Calculated properties

r2SCAN+rVV10 predicts that AgAsSe3 (space group #14) has a net moment of 0.0 μB per atom.

r2SCAN+rVV10 predicts that PuBr2 (space group P-3m1) has a states at the Fermi level per eV per atom of its element (Pu 6d) of 0.022, a states at the Fermi level per eV per atom of its element (Pu 5f) of 1.15 and a states at the Fermi level per eV per atom of its element (Br 4p) of 0.020.

HSE06 hybrid DFT predicts that a (010)-oriented Rb2U2O7 surface (space group #14) (terminated by 2 O over RbUO, from the bulk band edges) has a surface ionization energy of 5.2 eV.

r2SCAN meta-GGA predicts that a (103)-oriented MnNi2Al3 surface (space group #123) (terminated by MnNi2Al3 over MnNi2Al3) has a surface energy of 1.7 J/m².